DFT results

Crystal & Symmetry & System & Functional & Remark & Result \\
\hline
TlScS2 & P63/mmc & - & r²SCAN & - & static εr 27.9 \\
pyrochlore Ca2Ta2O7 & - & - & r²SCAN & - & Frohlich mass (hole) 2.3 m_0; Fröhlich-model mass m* of conduction electrons 0.79 m_0 \\
MnGaAlSe4 & I-4 & - & r2SCAN+rVV10 and HSE06 & - & static εr 8.3 \\
FeRhAu2 & P4mm & - & r²SCAN & - & resistivity × MFP, worst axis 14.2 ×10⁻¹⁶ Ω m²; degree of spin polarization of the current 50 % \\
C14 CeOs2 & P63/mmc & - & r²SCAN & - & V/N 18.2 Å^3/atom \\
KErO2 & R-3m & temp. 600 K & r²SCAN & - & ω at 50% κph accumulation (100 nm grains) 101 cm^-1; ω at 90% κph accumulation (100 nm grains) 174 cm^-1 \\
Rb5SmO4 & Pmmn & - & HSE & 4f levels left out & calculated direct gap Eg^dir 3.02 eV \\
HfZrS & P3m1 & - & r²SCAN & - & real permittivity ε′ at 633 nm 4.8; ε2 at 633 nm 17 \\
Ag3BiTe3 & R-3 & - & HSE06 with spin-orbit coupling where it matters, averaged at 300 K, over all directions & - & ⟨mh*⟩ (HSE06) 0.59 m_0 \\
Ni2CuSn & P4/mmm & neutral Cu-on-Sn antisite, 32-atom cell & WC & - & density of states within about 0.4 eV of the Fermi energy 0.503 states/eV per atom \\
zinc blende GaAs & - & point defect Ta_i & r2SCAN with HSE06 band edges & - & number of unpaired electrons in the +2 charge state 3; number of unpaired electrons in the 0 charge state 1 \\
GeTc2O6 & Pbcn & (310) face & r²SCAN & - & E_surf 1.27 J m-2 \\